Compound & Symmetry & Case & Functional & Result \\
\hline
C2H6N10O2 & P-1, No. 2 & -2% biaxial strain in the (001) plane & HSE06+D3 & maximum distance from O to its first-shell neighbors 1.304 angstrom; strain along the (001) plane normal 0.556 % \\
lithium metastannate & Cmmm, No. 65 & -1.2% uniaxial strain along [100] & HSE06 & maximum distance from O to its first-shell neighbors 2.170 angstrom; mean lateral strain ε_lat 0.374 % \\
CHN5O3 & Cc, No. 9 & -1.6% uniaxial strain along [001] & HSE06+D3 & maximum distance from O to its first-shell neighbors 1.218 angstrom \\
tin(IV) oxide & Pbca, No. 61 & +0.5% biaxial strain in the (001) plane & HSE06 & maximum distance from O to its first-shell neighbors 2.360 angstrom; strain along the (001) plane normal -0.433 % \\
3R-copper aluminum dioxide & - & +3% uniaxial strain along [1-100] & HSE06 & maximum distance from O to its first-shell neighbors 1.949 angstrom \\